UReB4 (No. 55); DFT (r2SCAN); electric field gradient Vzz at Re 5.12 ×10²¹ V/m²; (Vxx − Vyy)/Vzz at the Re site 0.72; Re quadrupolar coupling magnitude 240 MHz; highest zero-field quadrupole resonance frequency of the Re nuclei 66.6 MHz
Sr2SnMoO6 (No. 14); DFT (r2SCAN); electric field gradient Vzz at Mo -9.74 ×10²¹ V/m²; (Vxx − Vyy)/Vzz at the Mo site 0.12; Mo quadrupolar coupling magnitude 5.18 MHz; highest zero-field quadrupole resonance frequency of the Mo nuclei 1.55 MHz
C10H8AgN3O2 (No. 13); r²SCAN+rVV10; electric field gradient Vzz at Ag 18.0 ×10²¹ V/m²; (Vxx − Vyy)/Vzz at the Ag site 0.95; electric field gradient Vzz at O -19.0 ×10²¹ V/m²; (Vxx − Vyy)/Vzz at the O site 0.55; O quadrupolar coupling magnitude 11.8 MHz; highest zero-field quadrupole resonance frequency of the O nuclei 3.35 MHz
CsYGe2Cl8 (No. 2); r²SCAN+rVV10; electric field gradient Vzz at Cs 6.38 ×10²¹ V/m²; (Vxx − Vyy)/Vzz at the Cs site 0.72; Cs quadrupolar coupling magnitude 0.529 MHz; highest zero-field quadrupole resonance frequency of the Cs nuclei 0.107 MHz; electric field gradient Vzz at Y 6.73 ×10²¹ V/m²; (Vxx − Vyy)/Vzz at the Y site 0.96
CsYTiS4 (No. 11); r²SCAN+rVV10; electric field gradient Vzz at Ti -3.15 ×10²¹ V/m²; (Vxx − Vyy)/Vzz at the Ti site 0.68; Ti quadrupolar coupling magnitude 18.8 MHz; highest zero-field quadrupole resonance frequency of the Ti nuclei 3.84 MHz
PtRuO4 (No. 65); DFT (r2SCAN); electric field gradient Vzz at Ru 14.5 ×10²¹ V/m²; (Vxx − Vyy)/Vzz at the Ru site 0.15; Ru quadrupolar coupling magnitude 161 MHz; highest zero-field quadrupole resonance frequency of the Ru nuclei 48.1 MHz
LiTl4F5 (No. 87); DFT (r2SCAN); electric field gradient Vzz at Li -0.068 ×10²¹ V/m²; (Vxx − Vyy)/Vzz at the Li site 0.00; Li quadrupolar coupling magnitude 0.066 MHz; highest zero-field quadrupole resonance frequency of the Li nuclei 0.033 MHz; electric field gradient Vzz at Tl 6.44 ×10²¹ V/m²; (Vxx − Vyy)/Vzz at the Tl site 0.68
YCu3Ga2 (Cmmm); DFT (r2SCAN); electric field gradient Vzz at Y 4.60 ×10²¹ V/m²; (Vxx − Vyy)/Vzz at the Y site 0.39; electric field gradient Vzz at Ga 3.58 ×10²¹ V/m²; (Vxx − Vyy)/Vzz at the Ga site 0.42; Ga quadrupolar coupling magnitude 14.8 MHz; highest zero-field quadrupole resonance frequency of the Ga nuclei 7.62 MHz
CrSeI (No. 63); r²SCAN+rVV10; electric field gradient Vzz at I -32.4 ×10²¹ V/m²; (Vxx − Vyy)/Vzz at the I site 0.03; I quadrupolar coupling magnitude 539 MHz; highest zero-field quadrupole resonance frequency of the I nuclei 162 MHz
BaAu4Ga4 (P42/nmc); DFT (r2SCAN); electric field gradient Vzz at Ba -5.76 ×10²¹ V/m²; (Vxx − Vyy)/Vzz at the Ba site 0.00; Ba quadrupolar coupling magnitude 32.9 MHz; highest zero-field quadrupole resonance frequency of the Ba nuclei 16.4 MHz; electric field gradient Vzz at Ga 1.89 ×10²¹ V/m²; (Vxx − Vyy)/Vzz at the Ga site 0.00
Sc2Zn6Si3 (No. 189); DFT (r2SCAN); electric field gradient Vzz at Sc -1.24 ×10²¹ V/m²; (Vxx − Vyy)/Vzz at the Sc site 0.00; Sc quadrupolar coupling magnitude 6.59 MHz; highest zero-field quadrupole resonance frequency of the Sc nuclei 1.41 MHz; electric field gradient Vzz at Si 0.86 ×10²¹ V/m²; (Vxx − Vyy)/Vzz at the Si site 0.85
Ti8C4Bi (C2/m); DFT (r2SCAN); electric field gradient Vzz at Bi 46.6 ×10²¹ V/m²; (Vxx − Vyy)/Vzz at the Bi site 0.13; Bi quadrupolar coupling magnitude 475 MHz; highest zero-field quadrupole resonance frequency of the Bi nuclei 79.1 MHz
CsSrScBr6 (No. 163); r²SCAN+rVV10; electric field gradient Vzz at Cs -2.11 ×10²¹ V/m²; (Vxx − Vyy)/Vzz at the Cs site 0.00; Cs quadrupolar coupling magnitude 0.175 MHz; highest zero-field quadrupole resonance frequency of the Cs nuclei 0.038 MHz; electric field gradient Vzz at Sr 2.18 ×10²¹ V/m²; (Vxx − Vyy)/Vzz at the Sr site 0.00
Hf2TlC MAX phase; DFT (r2SCAN); electric field gradient Vzz at Hf 11.1 ×10²¹ V/m²; (Vxx − Vyy)/Vzz at the Hf site 0.00; Hf quadrupolar coupling magnitude 906 MHz; highest zero-field quadrupole resonance frequency of the Hf nuclei 194 MHz; electric field gradient Vzz at Tl -63.6 ×10²¹ V/m²; (Vxx − Vyy)/Vzz at the Tl site 0.00
LaNiGa2 (R-3m); DFT (r2SCAN); electric field gradient Vzz at La -0.88 ×10²¹ V/m²; (Vxx − Vyy)/Vzz at the La site 0.00; La quadrupolar coupling magnitude 4.39 MHz; highest zero-field quadrupole resonance frequency of the La nuclei 0.940 MHz; electric field gradient Vzz at Ga 2.66 ×10²¹ V/m²; (Vxx − Vyy)/Vzz at the Ga site 0.00
Sc3Pt4 (No. 148); DFT (r2SCAN); electric field gradient Vzz at Sc -1.85 ×10²¹ V/m²; (Vxx − Vyy)/Vzz at the Sc site 0.63; Sc quadrupolar coupling magnitude 9.85 MHz; highest zero-field quadrupole resonance frequency of the Sc nuclei 2.02 MHz
Ba2YSb2 (No. 72); r²SCAN+rVV10; electric field gradient Vzz at Sb 6.85 ×10²¹ V/m²; (Vxx − Vyy)/Vzz at the Sb site 0.35; Sb quadrupolar coupling magnitude 90.0 MHz; highest zero-field quadrupole resonance frequency of the Sb nuclei 26.4 MHz
Ni14CuSi (No. 38); DFT (r2SCAN); electric field gradient Vzz at Cu 3.21 ×10²¹ V/m²; (Vxx − Vyy)/Vzz at the Cu site 0.44; Cu quadrupolar coupling magnitude 17.1 MHz; highest zero-field quadrupole resonance frequency of the Cu nuclei 8.81 MHz; electric field gradient Vzz at Si 1.00 ×10²¹ V/m²; (Vxx − Vyy)/Vzz at the Si site 0.40
YAg2 (No. 139); DFT (r2SCAN); electric field gradient Vzz at Y 0.86 ×10²¹ V/m²; (Vxx − Vyy)/Vzz at the Y site 0.00; electric field gradient Vzz at Ag -2.44 ×10²¹ V/m²; (Vxx − Vyy)/Vzz at the Ag site 0.00
CsHgInI4 (No. 11); r²SCAN+rVV10; electric field gradient Vzz at Cs -2.82 ×10²¹ V/m²; (Vxx − Vyy)/Vzz at the Cs site 0.16; Cs quadrupolar coupling magnitude 0.234 MHz; highest zero-field quadrupole resonance frequency of the Cs nuclei 0.050 MHz; electric field gradient Vzz at In -3.69 ×10²¹ V/m²; (Vxx − Vyy)/Vzz at the In site 0.73
RbAgUTe3 (No. 63); r²SCAN+rVV10; electric field gradient Vzz at Rb 0.69 ×10²¹ V/m²; (Vxx − Vyy)/Vzz at the Rb site 0.28; Rb quadrupolar coupling magnitude 2.23 MHz; highest zero-field quadrupole resonance frequency of the Rb nuclei 1.13 MHz; electric field gradient Vzz at Ag -1.70 ×10²¹ V/m²; (Vxx − Vyy)/Vzz at the Ag site 0.42
C16H16N2OS (No. 2); r²SCAN+rVV10; electric field gradient Vzz at O -15.1 ×10²¹ V/m²; (Vxx − Vyy)/Vzz at the O site 0.16; O quadrupolar coupling magnitude 9.32 MHz; highest zero-field quadrupole resonance frequency of the O nuclei 2.78 MHz; electric field gradient Vzz at S 20.5 ×10²¹ V/m²; (Vxx − Vyy)/Vzz at the S site 0.77
Sr2Au4Al3Ge (No. 115); DFT (r2SCAN); electric field gradient Vzz at Sr 2.31 ×10²¹ V/m²; (Vxx − Vyy)/Vzz at the Sr site 0.69; Sr quadrupolar coupling magnitude 17.0 MHz; highest zero-field quadrupole resonance frequency of the Sr nuclei 2.73 MHz; electric field gradient Vzz at Ge -5.52 ×10²¹ V/m²; (Vxx − Vyy)/Vzz at the Ge site 0.00
NiRu3P2 (Pmc21); DFT (r2SCAN); electric field gradient Vzz at Ni -1.53 ×10²¹ V/m²; (Vxx − Vyy)/Vzz at the Ni site 0.91; Ni quadrupolar coupling magnitude 6.01 MHz; highest zero-field quadrupole resonance frequency of the Ni nuclei 3.39 MHz